Simulation summary

## Rb4AuO4 (space group I4/m)
r2SCAN results
magnetisation: 0.061 T

## Ag2ZnSnTeS3 (space group Cm), positive charge carriers (holes)
r2SCAN + spin-orbit coupling results
remark: The undoped crystal's own electrons and holes change the coefficient by 10 μV/K or more up to 10¹⁹ per cm³ at 600 K and up to 10²⁰ at 900 K, and the second set's often at heavier doping and lower temperature too. Those values, of which some even have their sign reversed, hang on the gap, and on giving electrons and holes the same relaxation time. r2SCAN usually makes a gap too narrow. HSE06 gives these bands a gap of 0.89 eV
Seebeck coefficient at 300 K (doping 1e+18 per cm³): 618 μV/K
Seebeck coefficient at 300 K (doping 1e+19 per cm³): 422 μV/K
Seebeck coefficient at 300 K (doping 1e+20 per cm³): 231 μV/K
Seebeck coefficient at 300 K (doping 1e+21 per cm³): 73 μV/K

## Ba5Al (space group C2/m)
r2SCAN results
net magnetic moment: 0.01 μB per atom

## Ba2ZnF6 (space group I4/mmm), electron transport
r2SCAN + spin-orbit coupling results
Seebeck coefficient at 300 K (doping 1e+18 per cm³): -426 μV/K
Seebeck coefficient at 300 K (doping 1e+19 per cm³): -234 μV/K
Seebeck coefficient at 300 K (doping 1e+20 per cm³): -81 μV/K
Seebeck coefficient at 300 K (doping 1e+21 per cm³): -19 μV/K